DFT results

r2SCAN+rVV10 with HSE06 band edges run on monoclinic C6H11N3 (C2/c), hydrogen vacancy (V_H), Wyckoff position 8f (0.25, 0.42, 0.23), chemical potentials set by the host's decomposition products finished: formation energy E_f of the defect with charge +1 for a Fermi level at the top of the valence band = -0.74 eV, formation energy E_f of the defect with charge 0 for a Fermi level at the top of the valence band = 1.34 eV, formation energy E_f of the defect with charge -1 for a Fermi level at the top of the valence band = 5.57 eV
r2SCAN with HSE06 band edges run on CaFe2O4-type SrY2O4, zirconium-for-yttrium substitution (Zr_Y), growth environment most conducive to this defect, lattice site 4c (0.08, 0.25, 0.89) (remark: further charges may be stable) finished: formation energy E_f of the defect with charge +1 for a Fermi level at the top of the valence band = -4.07 eV, formation energy E_f of the defect with charge 0 for a Fermi level at the top of the valence band = 0.71 eV
r2SCAN with HSE06 band edges run on monoclinic Cu2ZnSiSe2S2 (C2), selenium vacancy (V_Se), in the growth regime where the defect forms most readily finished: formation energy E_f of the defect with charge +2 for a Fermi level at the top of the valence band = 1.67 eV, formation energy E_f of the defect with charge +1 for a Fermi level at the top of the valence band = 2.40 eV, formation energy E_f of the defect with charge 0 for a Fermi level at the top of the valence band = 2.26 eV, formation energy E_f of the defect with charge -1 for a Fermi level at the top of the valence band = 3.42 eV, formation energy E_f of the defect with charge -2 for a Fermi level at the top of the valence band = 5.12 eV, formation energy E_f of the defect with charge -3 for a Fermi level at the top of the valence band = 7.99 eV
r2SCAN with HSE06 band edges run on cubic Zn2Ti3O8, titanium antisite on the zinc site (Ti_Zn), in the growth regime where the defect forms most readily (remark: further charges may be stable) finished: formation energy E_f of the defect with charge +2 for a Fermi level at the top of the valence band = -6.46 eV, formation energy E_f of the defect with charge +1 for a Fermi level at the top of the valence band = -2.54 eV
r2SCAN with HSE06 band edges run on monoclinic Cu2HfSe3 (C2/m), copper self-interstitial (Cu_i), in the growth regime where the defect forms most readily finished: formation energy E_f of the defect with charge +1 for a Fermi level at the top of the valence band = -0.07 eV, formation energy E_f of the defect with charge 0 for a Fermi level at the top of the valence band = 1.14 eV
r2SCAN with HSE06 band edges run on MgAl2O4 spinel, fluorine-for-oxygen substitution (F_O), in the growth regime where the defect forms most readily (remark: further charges may be stable) finished: formation energy E_f of the defect with charge +1 for a Fermi level at the top of the valence band = -3.91 eV, formation energy E_f of the defect with charge -1 for a Fermi level at the top of the valence band = 10.01 eV
r2SCAN with HSE06 band edges run on wittichenite BiCu3S3, copper vacancy (V_Cu), at (0.13, 0.36, 0.91) on Wyckoff site 4a, growth optimized to form this defect finished: formation energy E_f of the defect with charge 0 for a Fermi level at the top of the valence band = 0.85 eV, formation energy E_f of the defect with charge -1 for a Fermi level at the top of the valence band = 0.92 eV
r2SCAN with HSE06 band edges run on ferroelectric LiTaO3 (R3c), Zr on Li's site, in the growth that favours it most finished: formation energy E_f of the defect with charge +3 for a Fermi level at the top of the valence band = -11.64 eV, formation energy E_f of the defect with charge +1 for a Fermi level at the top of the valence band = -2.03 eV
r2SCAN with HSE06 band edges run on orthorhombic AgBi2InS5 (Cmc21), tin-for-indium substitution (Sn_In), in the growth regime where the defect forms most readily finished: formation energy E_f of the defect with charge +1 for a Fermi level at the top of the valence band = -0.72 eV, formation energy E_f of the defect with charge 0 for a Fermi level at the top of the valence band = 0.46 eV, formation energy E_f of the defect with charge -1 for a Fermi level at the top of the valence band = 1.44 eV
r2SCAN with HSE06 band edges run on BaV8O21 (P-1), K on Ba's site, in the growth that favours it most finished: formation energy E_f of the defect with charge +1 for a Fermi level at the top of the valence band = 1.58 eV, formation energy E_f of the defect with charge -1 for a Fermi level at the top of the valence band = 2.73 eV
r2SCAN with HSE06 band edges run on orthorhombic Ca2VO4Cl (Pbcm), calcium vacancy (Vac_Ca), Wyckoff position 4d (0.36, 0.53, 0.25), growth conditions most favorable for the defect finished: formation energy E_f of the defect with charge +2 for a Fermi level at the top of the valence band = 2.66 eV, formation energy E_f of the defect with charge -1 for a Fermi level at the top of the valence band = 4.89 eV, formation energy E_f of the defect with charge -2 for a Fermi level at the top of the valence band = 6.85 eV
r2SCAN with HSE06 band edges run on monoclinic Sr3B2S6 (C2/c), sulfur vacancy (V_S), 8f site at (0.07, 0.2, 0.93), most favorable growth conditions for the defect finished: formation energy E_f of the defect with charge +2 for a Fermi level at the top of the valence band = -0.34 eV, formation energy E_f of the defect with charge +1 for a Fermi level at the top of the valence band = 1.28 eV, formation energy E_f of the defect with charge 0 for a Fermi level at the top of the valence band = 3.24 eV, formation energy E_f of the defect with charge -1 for a Fermi level at the top of the valence band = 6.38 eV, formation energy E_f of the defect with charge -2 for a Fermi level at the top of the valence band = 9.98 eV
r2SCAN with HSE06 band edges run on tetragonal SrGaAlS4 (P4/nbm), fluorine-for-sulfur substitution (F_S), in the growth regime where the defect forms most readily finished: formation energy E_f of the defect with charge +1 for a Fermi level at the top of the valence band = -1.08 eV, formation energy E_f of the defect with charge 0 for a Fermi level at the top of the valence band = 1.72 eV, formation energy E_f of the defect with charge -1 for a Fermi level at the top of the valence band = 4.61 eV
r2SCAN with HSE06 band edges run on LaSb3O9 (Cmcm), interstitial O, in the growth that favours it most finished: formation energy E_f of the defect with charge +1 for a Fermi level at the top of the valence band = 1.19 eV, formation energy E_f of the defect with charge 0 for a Fermi level at the top of the valence band = 2.94 eV, formation energy E_f of the defect with charge -2 for a Fermi level at the top of the valence band = 7.91 eV
r2SCAN with HSE06 band edges run on trigonal CaMg2As2 (P-3m1), arsenic self-interstitial (As_i), in the growth regime where the defect forms most readily (remark: further charges may be stable) finished: formation energy E_f of the defect with charge +3 for a Fermi level at the top of the valence band = 1.96 eV, formation energy E_f of the defect with charge +2 for a Fermi level at the top of the valence band = 2.02 eV, formation energy E_f of the defect with charge +1 for a Fermi level at the top of the valence band = 2.31 eV, formation energy E_f of the defect with charge 0 for a Fermi level at the top of the valence band = 3.13 eV, formation energy E_f of the defect with charge -1 for a Fermi level at the top of the valence band = 3.66 eV, formation energy E_f of the defect with charge -2 for a Fermi level at the top of the valence band = 6.05 eV
r2SCAN with HSE06 band edges run on K2NiF4-type Sr2HfO4, oxygen vacancy (V_O), 4e position (0, 0, 0.16), grown under conditions most conducive to this defect (remark: further charges may be stable; The perfect crystal gains by a distortion that a defect or a carrier set off in another calculation, so it is probably unstable at 0 K, and these numbers are for the undistorted form) finished: formation energy E_f of the defect with charge +2 for a Fermi level at the top of the valence band = -6.93 eV, formation energy E_f of the defect with charge +1 for a Fermi level at the top of the valence band = -3.67 eV, formation energy E_f of the defect with charge 0 for a Fermi level at the top of the valence band = 0.40 eV
r2SCAN with HSE06 band edges run on hexagonal Sc2(SeO3)3 (P63/m), nitrogen-for-oxygen substitution (N_O), 6h position, fractional coordinates 0.13, 0.51, 0.25, optimal growth conditions for forming this defect finished: formation energy E_f of the defect with charge +1 for a Fermi level at the top of the valence band = 3.46 eV, formation energy E_f of the defect with charge 0 for a Fermi level at the top of the valence band = 4.31 eV, formation energy E_f of the defect with charge -1 for a Fermi level at the top of the valence band = 6.77 eV
r2SCAN+rVV10 with HSE06 band edges run on orthorhombic Sr2MgBiSb (Cmc21), lanthanum-for-strontium substitution (La_Sr), at (0, 0.03, 0) on Wyckoff site 4a, growth optimized to form this defect finished: formation energy E_f of the defect with charge +1 for a Fermi level at the top of the valence band = -0.40 eV, formation energy E_f of the defect with charge 0 for a Fermi level at the top of the valence band = 0.76 eV
r2SCAN with HSE06 band edges run on monoclinic Y4TiO4Se4 (C2/m), oxygen vacancy (V_O), 4i site at (0.32, 0, 0.59), under the growth conditions most favorable for the defect (remark: further charges may be stable; By its imaginary polar vibration the perfect crystal would distort at 0 K, and these numbers are for the undistorted form) finished: formation energy E_f of the defect with charge +2 for a Fermi level at the top of the valence band = -1.49 eV, formation energy E_f of the defect with charge +1 for a Fermi level at the top of the valence band = -0.31 eV, formation energy E_f of the defect with charge 0 for a Fermi level at the top of the valence band = 0.88 eV
r2SCAN with HSE06 band edges run on AgCd2GaS4 (Pmn21), Ag on Cd's site, in the growth that favours it most finished: formation energy E_f of the defect with charge +2 for a Fermi level at the top of the valence band = 1.32 eV, formation energy E_f of the defect with charge +1 for a Fermi level at the top of the valence band = 0.83 eV, formation energy E_f of the defect with charge 0 for a Fermi level at the top of the valence band = 0.69 eV, formation energy E_f of the defect with charge -1 for a Fermi level at the top of the valence band = 1.43 eV
r2SCAN+rVV10 with HSE06 band edges run on rhombohedral BiAsSe3 (R3m), arsenic vacancy (V_As), in the growth regime where the defect forms most readily (remark: further charges may be stable) finished: formation energy E_f of the defect with charge +3 for a Fermi level at the top of the valence band = -0.41 eV, formation energy E_f of the defect with charge +1 for a Fermi level at the top of the valence band = 0.03 eV, formation energy E_f of the defect with charge -1 for a Fermi level at the top of the valence band = 0.94 eV, formation energy E_f of the defect with charge -3 for a Fermi level at the top of the valence band = 1.16 eV
r2SCAN+rVV10 with HSE06 band edges run on orthorhombic K2AgSbS4 (Pnn2), sulfur vacancy (V_S), growth environment most conducive to this defect, lattice site 4c (0.22, 0.58, 0.64) (remark: further charges may be stable) finished: formation energy E_f of the defect with charge 0 for a Fermi level at the top of the valence band = 0.69 eV
r2SCAN with HSE06 band edges run on orthorhombic ordered Mg0.25Zn0.75O (Pmn21), hydrogen in an interstitial position (H_i), in the growth regime where the defect forms most readily finished: formation energy E_f of the defect with charge 0 for a Fermi level at the top of the valence band = 2.24 eV, formation energy E_f of the defect with charge -1 for a Fermi level at the top of the valence band = 5.71 eV
r2SCAN+rVV10 with HSE06 band edges run on 2H-WS2 (P63/mmc), oxygen-for-sulfur substitution (O_S), in the growth regime where the defect forms most readily finished: formation energy E_f of the defect with charge 0 for a Fermi level at the top of the valence band = 0.46 eV
r2SCAN+rVV10 with HSE06 band edges run on rhombohedral Sb2Te3 (R-3m), F on Te's site, site 3a at 0 0 0, in the growth that favours it most finished: formation energy E_f of the defect with charge +1 for a Fermi level at the top of the valence band = 0.95 eV
r2SCAN with HSE06 band edges run on Mg3SeS2 (Immm), N on Se's site, in the growth that favours it most (remark: further charges may be stable) finished: formation energy E_f of the defect with charge 0 for a Fermi level at the top of the valence band = 2.27 eV, formation energy E_f of the defect with charge -1 for a Fermi level at the top of the valence band = 2.87 eV
r2SCAN with HSE06 band edges run on hexagonal AgAlO2 (P63/mmc), aluminum self-interstitial (Al_i), in equilibrium with the host's decomposition products (remark: further charges may be stable) finished: formation energy E_f of the defect with charge +3 for a Fermi level at the top of the valence band = 4.31 eV, formation energy E_f of the defect with charge +2 for a Fermi level at the top of the valence band = 5.22 eV, formation energy E_f of the defect with charge +1 for a Fermi level at the top of the valence band = 6.60 eV
r2SCAN with HSE06 band edges run on triclinic CaBi6V4O20 (P-1), promethium-for-calcium substitution (Pm_Ca), in the growth regime where the defect forms most readily (remark: further charges may be stable) finished: formation energy E_f of the defect with charge +1 for a Fermi level at the top of the valence band = -2.57 eV
r2SCAN with HSE06 band edges run on monoclinic Ca2HfZrO6 (P21/c), calcium vacancy (V_Ca), in the growth regime where the defect forms most readily (remark: further charges may be stable) finished: formation energy E_f of the defect with charge +2 for a Fermi level at the top of the valence band = 1.60 eV, formation energy E_f of the defect with charge +1 for a Fermi level at the top of the valence band = 2.88 eV, formation energy E_f of the defect with charge 0 for a Fermi level at the top of the valence band = 4.13 eV, formation energy E_f of the defect with charge -1 for a Fermi level at the top of the valence band = 5.00 eV, formation energy E_f of the defect with charge -2 for a Fermi level at the top of the valence band = 6.30 eV
r2SCAN+rVV10 with HSE06 band edges run on SrCa2Te3 (Immm), Te vacancy, site 4j at 0.5 0 0.17, in the growth that favours it most (remark: further charges may be stable) finished: formation energy E_f of the defect with charge +2 for a Fermi level at the top of the valence band = -2.24 eV, formation energy E_f of the defect with charge +1 for a Fermi level at the top of the valence band = -1.15 eV, formation energy E_f of the defect with charge 0 for a Fermi level at the top of the valence band = 0.84 eV
r2SCAN+rVV10 with HSE06 band edges run on trigonal Na14Mg2Te9 (P-3), calcium-for-sodium substitution (Ca_Na), Wyckoff position 6g (0.02, 0.35, 0.09), chemical potential limit giving the lowest defect formation energy finished: formation energy E_f of the defect with charge +1 for a Fermi level at the top of the valence band = -1.38 eV, formation energy E_f of the defect with charge 0 for a Fermi level at the top of the valence band = 1.58 eV
r2SCAN with HSE06 band edges run on Ba2BN2F (Pnma), B vacancy, in the growth that favours it most finished: formation energy E_f of the defect with charge +3 for a Fermi level at the top of the valence band = -2.34 eV, formation energy E_f of the defect with charge +2 for a Fermi level at the top of the valence band = -2.21 eV, formation energy E_f of the defect with charge +1 for a Fermi level at the top of the valence band = -1.17 eV, formation energy E_f of the defect with charge 0 for a Fermi level at the top of the valence band = 1.20 eV, formation energy E_f of the defect with charge -1 for a Fermi level at the top of the valence band = 3.78 eV, formation energy E_f of the defect with charge -2 for a Fermi level at the top of the valence band = 7.33 eV